r2SCAN+rVV10 predicts that Fm-3m Li2O(111) on R-3m Cs2O(0001) has a work of separation of 0.184 J/m², a shortest distance across of 2.92 Å and an interface dipole of -0.0861 eV.
r²SCAN gives Cu7Ag (Fm-3m, No. 225) a shear modulus of 52 GPa and a Young's modulus of 140 GPa.
r²SCAN predicts that TlNbB2O6 (Pna21) (remark: without LO-TO splitting) has a highest zone-center phonon of 1497 cm-1.
GGA-PBEsol predicts that PdPt3Se8 (R-3) has a formation energy of -0.26 eV/atom.
r²SCAN predicts that rock-salt YP (Fm-3m, No. 225) has a bulk modulus of 90 GPa.
HSE gives CaMn3(P2O7)2 (P2_1/c, No. 14) a sizes of the largest moments within atomic spheres (Mn) of 4.28 μB.
r²SCAN predicts that Na5Ca2Al(PO4)4 (Cc, No. 9) has a theoretical band gap of 5.50 eV.
r2SCAN+rVV10 predicts that Ba5InSe6 (C2/m, No. 12) has a band centre from the valence band top (filled shells, Se 4p) of -1.98 eV.
As measured, Ga0.5In0.5As (alloy) has a band gap of 0.8 eV (polycrystal, 100 K, direct, n = 5e16 to 2.5e18 cm-3, photoconductivity). mTASK gives InGaAs2 (P3m1, No. 156) a theoretical band gap of 0.54 eV.
r2SCAN shifted to the HSE06 gap gives GdTbCu2O4 (P-3m1, No. 164) a refractive index at long wavelengths of 2.08, an electronic permittivity of 4.32, a refractive index at 589 nm of 2.17, a birefringence at long wavelengths of 0.139, a birefringence at 589 nm of 0.177 and a Abbe number of 16.
r²SCAN predicts that TiWMn2 (P4/mmm, No. 123) has a theoretical band gap with spin-orbit coupling of 0.00 eV.
HSE predicts that Hf2ZrIr6Pt3 (C2/m, No. 12) ((001) biaxial strain, ε = +0.75%) has a density of states within about 0.4 eV of the Fermi level of 0.330 states/eV per atom, an energy relative to the unstrained cell of 3.461 meV/atom and a mean in-plane stress, positive in tension of 4.664 GPa.